Simulation summary

Compound; Space group; Method; Result
Y2ZrRu2Ag2 intermetallic; I4/mmm, No. 139; DFT-r2SCAN; "volume of the conventional unit cell 273.4 Å³; number of formula units Z 2"
Sn4SSe2Te; Pmm2, No. 25; DFT-HSE06; "volume of the conventional unit cell 227.6 Å³; number of atoms in the cell 8"
GdPb3 intermetallic; R-3m, No. 166; DFT-PBEsol; volume of the conventional unit cell (hexagonal axes, 12 atoms) 334.7 Å³
Al2PAs; Pmc21, No. 26; DFT-PBEsol; "volume of the conventional unit cell 173.6 Å³; number of formula units Z 2"
CuIn2AsTe2; I-4m2, No. 119; DFT-PBEsol; "volume of the conventional unit cell 348.2 Å³; number of formula units Z 2"
zirconium titanium tungsten silicide (Zr2TiWSi4); Pm, No. 6; PET-OMat-S (machine-learned potential); volume of the conventional unit cell (8 atoms) 128.5 Å³
tantalum niobium boride (Ta2Nb3B6); Cmmm, No. 65; DFT-PBE; "volume of the conventional unit cell 238.0 Å³; number of atoms in the cell 22"
beryllium carbonate (BeCO3); Cc, No. 9; r²SCAN+rVV10; "volume of the conventional unit cell 176.6 Å³; number of atoms in the cell 20"
lanthanum gold arsenide (LaAuAs2); P4/nmm, No. 129; DFT-PBE; "volume of the conventional unit cell (8 atoms) 181.7 Å³; volume per atom 22.71 Å³"
SnPbSb2O4Cl2; Amm2, No. 38; MACE-MPA-0 (machine-learned potential); volume of the conventional unit cell (20 atoms) 391.2 Å³
alpha-cesium pentaborate; -; DFT-r2SCAN; volume of the conventional unit cell (56 atoms) 702.8 Å³
mercuric oxide (HgO); R3m, No. 160; DFT-PBEsol; "volume of the conventional unit cell (hexagonal axes, 18 atoms) 314.2 Å³; volume per atom 17.45 Å³"
SiSn; R-3m, No. 166; LAK; volume of the conventional unit cell (hexagonal axes, 12 atoms) 339.4 Å³
As4Te3; R-3m, No. 166; DFT-r2SCAN; volume of the conventional unit cell (hexagonal axes, 21 atoms) 560.0 Å³
GaBAl6N8; F-43m, No. 216; DFT-PBEsol; volume of the conventional unit cell (64 atoms) 640.0 Å³
manganese tantalum oxide (MnTaO4); C2/m, No. 12; r²SCAN+U; volume of the conventional unit cell (Z = 4) 307.7 Å³